Calculated properties

Crystal, Symmetry, Theory, E_hull [meV/atom], Crystal binding energy relative to isolated atoms [eV/atom], Density of states at the Fermi level [per eV per atom], Unrenormalized Sommerfeld coefficient γ0 [mJ/(mol K²)], Calculated density [g/cm^3]
V₃ZnN, "Cmcm, #63", r2SCAN, 73, 4.70, 0.40, 4.70, 6.56
Nb₃GaC₂, "P6₃/mmc, #194", r2SCAN, 0.0, 6.87, 0.26, 3.66, 7.73